Ta2WS6 (C2/m) by r2SCAN+rVV10 → density of states at the Fermi level 0.29 per eV per atom
LaTaB4 (P6/mmm) by r2SCAN → density of states at the Fermi level 0.15 per eV per atom
Ca2AlSn2 (C2/m) by r2SCAN → density of states at the Fermi level 0.30 per eV per atom
PtAg6Au5 (C2/m) by r2SCAN → density of states at the Fermi level 0.26 per eV per atom